crystal  space group  system  theory  remark  result
Al2Ni4Ru2C  P4/mmm, tetragonal  -  PBEsol  -  electronic density of states near the Fermi level (within about 0.4 eV) 0.776 states/eV per atom
Ti3B4  Immm, orthorhombic  -  r2SCAN+rVV10  -  electronic density of states near the Fermi level (within about 0.4 eV) 0.363 states/eV per atom
VHf2TiO8  C222, orthorhombic  -  OFR2  doubtful: the run may have ended in a false, metastable or unconverged electronic or spin state  electronic density of states near the Fermi level (within about 0.4 eV) 0.272 states/eV per atom; electron spin polarization in an energy window around EF 97.81 %; largest single-site spin moment (m_max) 0.973 μB
TaSn4Se10  P-3m1  -  LDA  -  electronic density of states near the Fermi level (within about 0.4 eV) 0.212 states/eV per atom
VHf3S8  R-3m, rhombohedral  -  rev-vdW-DF2  doubtful  electronic density of states near the Fermi level (within about 0.4 eV) 0.333 states/eV per atom; largest single-site spin moment (m_max) 1.011 μB
Co6Ti7  R-3m, rhombohedral  O(i)^{×}, 52-atom cell  r2SCAN  -  electronic density of states near the Fermi level (within about 0.4 eV) 1.008 states/eV per atom
MgCa2Ba  C2/m, monoclinic  La(Ba), 1 in 8  r2SCAN  -  electronic density of states near the Fermi level (within about 0.4 eV) 1.043 states/eV per atom
Mo3HfS6Te2  P3m1, trigonal  -  HSE06+D3(BJ)  -  electronic density of states near the Fermi level (within about 0.4 eV) 0.118 states/eV per atom
SrMg2Au4Al  R-3m  neutral Mg vacancy, 32-atom cell  PBEsol  -  electronic density of states near the Fermi level (within about 0.4 eV) 0.358 states/eV per atom
Nb2Co3Cu  R-3m  neutral Cu-on-Co antisite, 24-atom cell  OFR2  -  electronic density of states near the Fermi level (within about 0.4 eV) 1.363 states/eV per atom
Ir6RuCr  P4/mmm, tetragonal  Co(Ir) (site 1 of 2), 1 in 24  r2SCAN  -  electronic density of states near the Fermi level (within about 0.4 eV) 0.875 states/eV per atom; electron spin polarization in an energy window around EF 9.05 %; net spin magnetization integrated over the cell 11.02 μB; largest single-site spin moment (m_max) 2.558 μB
SnZnNbTi  Pmmm, orthorhombic  V(Sn)^{×}, 32-atom cell  r2SCAN+SOC  -  electronic density of states near the Fermi level (within about 0.4 eV) 0.545 states/eV per atom
AlSnGaNi2  P2/m, monoclinic  -  HSE06  -  electronic density of states near the Fermi level (within about 0.4 eV) 0.183 states/eV per atom
LuY3O  Pm-3m, cubic  -  OFR2  -  electronic density of states near the Fermi level (within about 0.4 eV) 1.119 states/eV per atom
FePt3Cu2  Cmmm  -  r2SCAN  -  electronic density of states near the Fermi level (within about 0.4 eV) 0.475 states/eV per atom; electron spin polarization in an energy window around EF -28.11 %; GH 74.47 GPa; Hill-averaged Young's modulus 200.3 GPa; largest single-site spin moment (m_max) 3.501 μB; Poisson's ratio from the Hill-averaged bulk and shear moduli 0.345
AlAgYCa  F-43m, cubic  V(Y)^{×}, 32-atom cell  r2SCAN  -  electronic density of states near the Fermi level (within about 0.4 eV) 0.573 states/eV per atom